Computed values

* delta-Pd2Al3: r²SCAN+rVV10 magnetic moment 0.00 μB per formula unit
* Li2CrNb2S6 (space group P-3m1): r²SCAN+rVV10 magnetic moment 0.00 μB per formula unit